{"compound": "GdAuBi", "space_group": "F4̄3m, No. 216", "method": "DFT (r2SCAN)", "magnetization M [μB per atom]": 0.00}
{"compound": "antimony sulfoiodide", "space_group": "Pnma, No. 62", "method": "a calculation of effective masses (r2SCAN on HSE06+D3's structure, without spin-orbit coupling)", "m_h* along the lightest direction [m₀]": 0.52, "maximum eigenvalue of the hole effective-mass tensor [m₀]": 1.30, "vertical energy spacing from the valence band edge to the next band below [eV]": 0.30, "closest approach in energy of the next band to the lowest conduction band in the vicinity of the CBM [eV]": 0.00, "smallest energy separation to the next band among states near the valence band maximum [eV]": 0.00}
{"compound": "antifluorite Na2S", "space_group": "Fm-3m", "method": "DFT (r2SCAN)", "computed band gap [eV]": 3.09}
{"compound": "CuIrS₃", "space_group": "Pmma, No. 51", "method": "hybrid DFT (HSE06)", "computed band gap [eV]": 0.71}
{"compound": "cubic aluminum nitride", "space_group": "F4̄3m, No. 216", "system": "(110) face, 18.6 Å thick", "method": "hybrid DFT (HSE06)", "computed band gap [eV]": 4.05, "experiment": "bulk AlN (zinc blende, F-43m): band gap = 5.34 eV (indirect)"}
{"compound": "rhombohedral germanium telluride", "method": "DFT-PBEsol", "lowest q = 0 optical phonon frequency ν_opt (minus sign if imaginary) [cm^-1]": 77.78}
{"compound": "K₂Hf₃Se₆", "space_group": "C2/m, No. 12", "method": "r2SCAN+rVV10", "computed band gap [eV]": 0.00}
{"compound": "TiTeSe", "space_group": "P2₁/m, No. 11", "method": "r2SCAN+D4", "magnetization M [μB per atom]": 0.00}
{"compound": "beta-Zr₂N₂S", "method": "DFT (r2SCAN)", "lowest q = 0 optical phonon frequency ν_opt (minus sign if imaginary) [cm^-1]": 71.21, "⟨ε_∞⟩": 8.586, "orientationally averaged refractive index in the long-wavelength limit": 2.930}
{"compound": "ScPtSi", "space_group": "Pnma", "method": "DFT-PBE", "E_f [eV per atom]": -1.19}
{"compound": "KMgAs", "space_group": "P4/nmm, No. 129", "method": "DFT-PBEsol", "lowest q = 0 optical phonon frequency ν_opt (minus sign if imaginary) [cm^-1]": 100.1, "Tr(κ_L)/3 at 300 K [W m-1 K-1]": 3.833, "κ_L (⊥ c, 300 K) [W m-1 K-1]": 4.948, "c-axis lattice thermal conductivity at 300 K [W m-1 K-1]": 1.604, "orientation-averaged phonon thermal conductivity at 300 K for isotopically pure material [W m-1 K-1]": 3.902}
{"compound": "CaMnTeO₆", "space_group": "P312, No. 149", "system": "element: Li", "method": "r2SCAN+U", "average Li intercalation voltage [V]": 2.44, "specific capacity Q at full Li insertion [mAh/g]": 82}